HSE predicts that tetragonal intermetallic TaPt7 (I4/mmm, No. 139) (remark: doubtful) has a density of electronic states g(E) within roughly 0.2 eV on either side of the Fermi level of 0.473 states/eV per atom.
HISS predicts that the (010) surface of Zr3C2O (C2/m) (14.7 Å film) has a density of electronic states g(E) within roughly 0.2 eV on either side of the Fermi level of 0.264 states/eV per atom.
WC gives trigonal intermetallic La2AgGa3 (P3m1, No. 156) (1.5 GPa) a density of electronic states g(E) within roughly 0.2 eV on either side of the Fermi level of 0.323 states/eV per atom.
LDA predicts that a (110) film of MgNbCo2 (about 11 Å thick, with Ag for the outermost Mg) has a density of electronic states g(E) within roughly 0.2 eV on either side of the Fermi level of 0.854 states/eV per atom.
optB86b-vdW gives orthorhombic intermetallic NbTaMo4 (Cmmm, No. 65) a density of electronic states g(E) within roughly 0.2 eV on either side of the Fermi level of 0.454 states/eV per atom.
LDA gives trigonal In4NPAs2 (P3m1, No. 156) (4 GPa) a density of electronic states g(E) within roughly 0.2 eV on either side of the Fermi level of 0.095 states/eV per atom.
GGA-PBEsol gives cubic intermetallic MnFe2Al (Fm-3m, No. 225) (at the lattice parameters of MnFe2Ga) a density of electronic states g(E) within roughly 0.2 eV on either side of the Fermi level of 0.501 states/eV per atom, a ⟨vF⟩ of 1.137 10⁵ m/s, a near-EF spin polarization of 79.00 % and a largest atomic spin magnetic moment of 2.213 Bohr magnetons.
HISS gives the (010) face of monoclinic lanthanum tungsten molybdenum carbide La2WMoC3 (Cm, No. 8) (thickness t = 8.5 Å) a density of electronic states g(E) within roughly 0.2 eV on either side of the Fermi level of 0.316 states/eV per atom.
r²SCAN+rVV10 predicts that the (110) face of tetragonal intermetallic LaTa2Fe3 (P4/mmm, No. 123) (thickness t = 4.3 Å) has a density of electronic states g(E) within roughly 0.2 eV on either side of the Fermi level of 0.823 states/eV per atom, a near-EF spin polarization of -23.10 % and a largest atomic spin magnetic moment of 2.375 Bohr magnetons.
r²SCAN gives AuInTe4 (C2/m) (+3% biaxial strain in the (001) plane) (remark: doubtful: the cell's symmetry or starting geometry may have kept it from a lower structure) a density of electronic states g(E) within roughly 0.2 eV on either side of the Fermi level of 0.569 states/eV per atom, a ΔE vs. the undeformed cell of 50.68 meV/atom and an avg. in-plane stress (+ = tension) of 3.046 GPa.
HSE gives hexagonal intermetallic Sr2PtCu (P63/mmc, No. 194) (biaxial ε∥ = -3%, (0001) plane) a density of electronic states g(E) within roughly 0.2 eV on either side of the Fermi level of 0.661 states/eV per atom, a ΔE vs. the undeformed cell of 14.97 meV/atom and an avg. in-plane stress (+ = tension) of -2.787 GPa.
WC gives tetragonal intermetallic YAg2Ga2 (I4/mmm, No. 139) a density of electronic states g(E) within roughly 0.2 eV on either side of the Fermi level of 0.535 states/eV per atom.
GGA-PBEsol predicts that tetragonal intermetallic MgZrZn (P4/nmm, No. 129) (biaxial ε∥ = +3.6%, (001) plane) has a density of electronic states g(E) within roughly 0.2 eV on either side of the Fermi level of 0.698 states/eV per atom, a ΔE vs. the undeformed cell of 10.30 meV/atom and an avg. in-plane stress (+ = tension) of 0.839 GPa.
LDA predicts that a nanosheet of rhombohedral copper molybdenum chloride Cu2MoCl6 (R-3, No. 148) (2-layer slab) has a density of electronic states g(E) within roughly 0.2 eV on either side of the Fermi level of 0.503 states/eV per atom, a near-EF spin polarization of 99.99 % and a largest atomic spin magnetic moment of 1.646 Bohr magnetons.
HSE03 gives Ru2Al3 (I4/mmm) (at 7.5 GPa) a density of electronic states g(E) within roughly 0.2 eV on either side of the Fermi level of 0.194 states/eV per atom.
LDA gives cubic intermetallic Mo3Ir (Pm-3n, No. 223) (uniaxial strain ε = +2% along [111]) a density of electronic states g(E) within roughly 0.2 eV on either side of the Fermi level of 1.160 states/eV per atom.